First-principles data

PBEsol run on FrKAgAuTe2 (P3m1) finished: cell volume = 202.3 Å³, number of formula units Z = 1, volume per atom = 33.72 Å³
LDA run on VWSi (F-43m) finished: cell volume V = 194.4 Å³, number of atoms in the cell = 12